DFT results

Crystal & Symmetry & Functional & Result \\
\hline
RhFeCa$_{3}$O$_{6}$ & R$\bar{3}$c, #167 & HSE06 & high-frequency dielectric constant 4.58; refractive index (RI) 2.14; birefringence Δn 0.376; reflectivity below the band gap 0.132; electronic dipole polarizability 16.9 Å³ per formula unit \\
BaFeAs$_{2}$O$_{8}$ & C2/m, #12 & r2SCAN+U and HSE06 & high-frequency dielectric constant 4.13; ionic dielectric constant ε$_{ion}$ 8.46; refractive index (RI) 2.03; birefringence Δn 0.242; reflectivity below the band gap 0.116; electronic dipole polarizability 20.7 Å³ per formula unit \\
C$_{3}$H$_{3}$CsN$_{2}$O$_{3}$S & P2$_{1}$/c, #14 & HSE06 & high-frequency dielectric constant 2.51; refractive index (RI) 1.58; birefringence Δn 0.069; reflectivity below the band gap 0.051; electronic dipole polarizability 13.5 Å³ per formula unit \\
Zn$_{3}$TeS$_{2}$ & Cc, #9 & r2SCAN & high-frequency dielectric constant 6.35; ionic dielectric constant ε$_{ion}$ 3.27; refractive index (RI) 2.52; birefringence Δn 0.017; reflectivity below the band gap 0.186; electronic dipole polarizability 20.4 Å³ per formula unit \\
LuCuO2 & R-3m & HSE06 & high-frequency dielectric constant 4.19; refractive index (RI) 2.05; birefringence Δn 0.150; reflectivity below the band gap 0.118; electronic dipole polarizability 7.12 Å³ per formula unit \\
Pt$_{2}$KS$_{3}$ & R$\bar{3}$m, #166 & HSE06 & high-frequency dielectric constant 6.79; refractive index (RI) 2.61; birefringence Δn 1.028; reflectivity below the band gap 0.198; electronic dipole polarizability 21.9 Å³ per formula unit \\
Nb$_{3}$NaO$_{8}$ & Pmmn, #59 & r2SCAN & high-frequency dielectric constant 3.96; ionic dielectric constant ε$_{ion}$ 12.6; refractive index (RI) 1.99; birefringence Δn 0.251; reflectivity below the band gap 0.109; electronic dipole polarizability 20.2 Å³ per formula unit \\
SrAu$_{2}$S$_{4}$O$_{16}$ & Fddd, #70 & HSE06 & high-frequency dielectric constant 2.75; refractive index (RI) 1.66; birefringence Δn 0.348; reflectivity below the band gap 0.061; electronic dipole polarizability 32.7 Å³ per formula unit \\
BaSr(CO3)2 & C2/c & r2SCAN & high-frequency dielectric constant 2.64; ionic dielectric constant ε$_{ion}$ 4.77; refractive index (RI) 1.62; birefringence Δn 0.163; reflectivity below the band gap 0.056; electronic dipole polarizability 12.3 Å³ per formula unit \\
AlSr$_{3}$As$_{3}$ & Cmce, #64 & HSE06 & high-frequency dielectric constant 7.55; refractive index (RI) 2.75; birefringence Δn 0.102; reflectivity below the band gap 0.218; electronic dipole polarizability 32.6 Å³ per formula unit \\
HfSnGe2O7 & C2 & HSE06 & high-frequency dielectric constant 3.91; refractive index (RI) 1.98; birefringence Δn 0.075; reflectivity below the band gap 0.108; electronic dipole polarizability 17.5 Å³ per formula unit \\